When orthorhombic La2SiO4Te (Pbcm) is calculated with DFT (r2SCAN), the rms displacement along one axis at 298 K (La) is 0.079 Å, the rms displacement along one axis at 298 K (Si) is 0.067 Å, the rms displacement along one axis at 298 K (O) is 0.084 Å and the rms displacement along one axis at 298 K (Te) is 0.089 Å. We ran DFT (r2SCAN) on tetragonal MoFeIr6 (P4/mmm) and found that its formation energy is -0.24 eV/atom.